Calculated properties

crystal, space group, theory, result
monoclinic CsRbNa₂SeS, "Pm, monoclinic", HSE06, unit cell volume 371.9 Å³; number of formula units Z 2
trigonal ordered Sr₀.₅Ca₀.₅AuAl, "P3̄m1, trigonal", LDA, unit cell volume 132.6 Å³; number of atoms in the cell 6
cubic lithium oxide, "Pn3̄m, cubic", rigid-ion Morse (force field), unit cell volume (Z = 2) 81.90 Å³
hexagonal TiW₂AlC₂, "P6₃/mmc, hexagonal", GGA-PBEsol, unit cell volume (Z = 2) 143.2 Å³; volume per atom 11.94 Å³